| crystal | symmetry | theory | result |
|---|---|---|---|
| KCrS | P4/nmm, tetragonal | r2SCAN | volume of the unit cell 132.4 Å³; number of atoms in the cell 6 |
| Ti2N2IBr | Pmmn | rev-vdW-DF2 | volume of the unit cell (12 atoms) 235.1 Å³; volume per atom 19.59 Å³ |
| zeta-CrZn13 | - | SevenNet-l3i5 (machine-learned potential) | volume of the unit cell (28 atoms) 417.7 Å³; volume per atom 14.92 Å³ |
| AgSnGeTe3 | P21/m | r2SCAN+rVV10 | volume of the unit cell 335.8 Å³; number of atoms in the cell 12 |
| Co2PF | R3m, rhombohedral | rev-vdW-DF2 | volume of the unit cell (hexagonal axes) 143.6 Å³; number of formula units Z 3 |
| GaSnBi | I4mm, tetragonal | r2SCAN | volume of the unit cell 161.8 Å³; number of atoms in the cell 6 |
| Cs3TaO4 | P213, cubic | r2SCAN+rVV10 | volume of the unit cell (Z = 4) 777.3 Å³ |
| Rh2InH2 | I4/mmm, tetragonal | r2SCAN+rVV10 | volume of the unit cell (10 atoms) 105.0 Å³ |
| ordered Hf0.5Ti0.5S2 | Pc, monoclinic | PET-OMat-S (machine-learned potential) | volume of the unit cell 224.8 Å³; number of atoms in the cell 12 |
| RbCdSbBr3Cl3 | P1, triclinic | r2SCAN+SOC | volume of the unit cell 317.9 Å³; number of atoms in the cell 9 |
| hcp Ru | P63/mmc | HSE06 | volume of the unit cell 26.44 Å³; number of atoms in the cell 2; volume per atom 13.22 Å³ |
| PdAgO2 | P2/m, monoclinic | r2SCAN | volume of the unit cell (8 atoms) 105.8 Å³ |
| CaY2O4 | Fd-3m | r2SCAN+rVV10 | volume of the unit cell (56 atoms) 877.5 Å³; volume per atom 15.67 Å³ |
| LiMn4(PO4)3 | Pnma | r2SCAN+U | volume of the unit cell 920.0 Å³; number of formula units Z 4 |
| Zn3Cd2S4Se | Cm | PET-MAD-S 1.6 (machine-learned potential) | volume of the unit cell (20 atoms) 446.7 Å³ |
| Ti3Cu | Pm-3m | PBEsol | volume of the unit cell (Z = 1) 60.25 Å³ |